Simulation summary

## monoclinic FIrO₂ (Cc)
HSE06 results
calculated electronic band gap Eg with SOC included: 0.00 eV

## CaSn₀.₈₇₅Zr₀.₁₂₅O₃ (Pnma), random solid solution
HSE06 results
calculated electronic band gap Eg with SOC included: 4.51 eV
calculated minimum direct energy gap: 4.68 eV

## orthorhombic Bi₂InSr₂ (Cmc2₁)
HSE06 results
calculated electronic band gap Eg with SOC included: 0.00 eV

## orthorhombic MgPt₅Sc₆ (Immm)
r²SCAN results
calculated electronic band gap Eg with SOC included: 0.00 eV

## Y2RhAu (Amm2)
r²SCAN results
calculated electronic band gap Eg with SOC included: 0.00 eV

## K2Sc2Bi2O (I4/mmm)
r²SCAN+rVV10 results
calculated electronic band gap Eg with SOC included: 0.07 eV

## monoclinic Au₂Ga₈Rh (C2/m)
r²SCAN results
calculated electronic band gap Eg with SOC included: 0.00 eV

## ZnSn₀.₁₂₅Si₀.₈₇₅As₂ (I-42d), random solid solution
HSE06 results
calculated electronic band gap Eg with SOC included: 1.66 eV